First-principles data

r2SCAN+rVV10 gives SmHoS$_2$Br$_2$ (Pmm2, #25) (remark: 4f levels left out) an energy above the hull (EAH) of 34 meV per atom and a density of 5.06 g/cm³.
r2SCAN+rVV10 gives C36H34N2NiO6 (P-1) an energy above the hull (EAH) of 165 meV per atom, an atomization energy per atom of 5.10 eV/atom and a density of 1.45 g/cm³.
r2SCAN+rVV10 gives C$_{14}$H$_{16}$CoN$_6$O$_4$S$_2$ (P-1, #2) an energy above the hull (EAH) of 189 meV per atom, an atomization energy per atom of 4.84 eV/atom and a density of 1.71 g/cm³.
r²SCAN gives Pb$_2$RhF$_7$ (P2$_1$/c, #14) an energy above the hull (EAH) of 0.0 meV per atom, an atomization energy per atom of 4.02 eV/atom, a density of 7.40 g/cm³ and a heat of formation with spin-orbit effects included of -2.223 eV/atom.